DFT results

With r²SCAN, we obtain for CaAlGeF in P4/nmm, tetragonal a zz component of the F electric-field-gradient tensor in its principal axis system of -0.163 ×10²¹ V/m² and a F quadrupolar asymmetry parameter η_Q of 0.00.

With HSE06, we obtain for the (010) surface plane of CuInS₂ in Pna2₁, orthorhombic (thickness t = 11.6 Å) a surface energy per unit area of 0.4 J/m^2.

With r²SCAN, we obtain for V₄Cr₃Pt in P4/mmm, tetragonal a normalized volume derivative of the magnetic moment, (V/M)(dM/dV) of 3.80 and a modulus of hydrostatic compression of 147 GPa.

With r2SCAN+D3(BJ), we obtain for Li2TeCl6 in P-31c an electron effective mass of 1.67 m₀.

With PBEsol, we obtain for BaPt₂Ga₂ in I4/mmm, tetragonal a resistivity ρ at 300 K of 23 μΩ·cm.

Calculations on 1T-GeS₂ in P3̄m1, trigonal with HSE06+D3 yield a magnetic moment per atom of 0.0 μB/atom.

With r²SCAN, we obtain for Ta2PtCu in Pmm2 a DOS(E_F) of 0.63 per eV per atom.

Calculations on melt-quenched amorphous 71.8ZnO–28.2Ga₂O₃ (mol%) with r2SCAN+rVV10 (remark: a learned potential made the glass) yield a dens. of 5.363 g/cc, a Young modulus of 96.496 GPa, an avg. CN of cations of 4.324, an average distance between bonded atoms of 1.937 angstrom and an energy of formation from the elements of -1.776 eV/atom.

Calculations on TaIr₄Al₅ in P4/mmm, tetragonal with r²SCAN yield an average QTAIM atomic volume of Ta of 20.1 Å3, an average QTAIM atomic volume of Ir of 23.2 Å3 and an average QTAIM atomic volume of Al of 5.5 Å3.

With M08-HX, we obtain for BaBiO2I in I4mm (+4.5% shear strain between [100] and [001]) a theoretical VBM–CBM gap of 5.6 eV.

Calculations on ScSbS₃ in Pnma, orthorhombic with r2SCAN+rVV10 yield a bulk modulus B of 39 GPa.

Calculations on Sm₂Bi₂Ti₃O₁₂ in I4/mmm, tetragonal with r2SCAN shifted to the HSE06 gap yield a static refractive index n(0) of 2.28, an ε_∞ of 5.22, a refractive index at a wavelength of 589 nm of 2.35, a zero-frequency electronic birefringence Δn(0) of 0.022, an optical anisotropy Δn (589 nm) of 0.027 and an Abbe number (ν_d) of 27.